formula	space group	functional	result
Ba5Rh2Au	I4/mcm	r2SCAN meta-GGA	⟨q_Bader⟩(Ba) 0.95 e; ⟨q_Bader⟩(Rh) -1.57 e; ⟨q_Bader⟩(Au) -1.60 e
KNa3H4	I4/mmm	r2SCAN meta-GGA	⟨q_Bader⟩(K) 0.74 e; ⟨q_Bader⟩(Na) 0.84 e; ⟨q_Bader⟩(H) -0.81 e